Cd0.625Cr0.375Se in P63mc, random alloy by r2SCAN+rVV10 => average magnitude of the local Cr spin moment (atomic spheres) 3.47 Bohr magnetons, average magnitude of the local Se spin moment (atomic spheres) 0.05 Bohr magnetons
La2Sb0.5Bi0.5 in No. 139, random-alloy phase by r2SCAN+rVV10 => average magnitude of the local La spin moment (atomic spheres) 0.17 Bohr magnetons
Sc0.5Ti0.5Te in No. 194, random-alloy phase by r2SCAN+rVV10 => average magnitude of the local Ti spin moment (atomic spheres) 1.41 Bohr magnetons